{"formula": "dibismuth tetroxide", "sg": "C2/c", "xc": "DFT-LDA", "unit cell volume [Å³]": 335.9, "number of atoms in the cell": 24}
{"formula": "C1 O8 Rb3 Ta1", "sg": "Cm", "xc": "GGA-PBEsol", "unit cell volume [Å³]": 447.3, "number of formula units Z": 2}
{"formula": "NaNd2IrO6", "sg": "P21/c", "xc": "r²SCAN", "conventional cell volume [Å³]": 258.8, "number of atoms in the cell": 20}
{"formula": "MoSbO5", "sg": "P-1", "xc": "r2SCAN+rVV10", "conventional cell volume [Å³]": 523.3, "number of formula units Z": 6}
{"formula": "Cr2Ir intermetallic", "sg": "C2/m", "xc": "r²SCAN", "conventional cell volume (12 atoms) [Å³]": 147.7}
{"formula": "Lu7Y2Pd6Cu intermetallic", "sg": "P4/mmm", "xc": "r²SCAN", "unit-cell volume [Å³]": 347.7, "number of atoms in the cell": 16, "volume per atom [Å³]": 21.73}
{"formula": "B1 C1 Y1", "sg": "C2/m", "xc": "r²SCAN", "volume of the unit cell [Å³]": 169.7, "number of atoms in the cell": 12}
{"formula": "Al6N5As", "sg": "P31m", "xc": "HSE", "cell volume (Z = 1) [Å³]": 142.3}
{"formula": "La2TiBiO6", "sg": "P4/mmm", "xc": "SevenNet-l3i5 (machine-learned potential)", "conventional cell volume [Å³]": 151.6, "number of atoms in the cell": 10, "volume per atom [Å³]": 15.16}
{"formula": "InGa4P2As3", "sg": "R3m", "xc": "HSE", "unit cell volume (hexagonal axes) [Å³]": 688.9, "number of formula units Z": 3}
{"formula": "Al4 As3 B1 Sb2", "sg": "R3m", "xc": "r²SCAN", "cell volume V (hexagonal axes) [Å³]": 711.0, "number of atoms in the cell": 30, "volume per atom [Å³]": 23.70}
{"formula": "Li1 Rb1 Sb2 Se4", "sg": "Cmcm", "xc": "r2SCAN+rVV10", "unit cell volume [Å³]": 861.1, "number of formula units Z": 4}
{"formula": "Au2B2STe2Se", "sg": "C2", "xc": "r²SCAN", "cell volume V [Å³]": 330.6, "number of formula units Z": 2}
{"formula": "Ge1 Mo1 Si2 Ti4", "sg": "Imm2", "xc": "HISS", "unit cell volume (Z = 2) [Å³]": 237.0, "volume per atom [Å³]": 14.81}
{"formula": "NbTi", "sg": "Cmmm", "xc": "DFT-LDA", "unit cell volume (Z = 2) [Å³]": 65.64, "volume per atom [Å³]": 16.41}
{"formula": "CeY3S6", "sg": "P21/m", "xc": "r²SCAN", "conventional cell volume [Å³]": 478.6, "number of atoms in the cell": 20}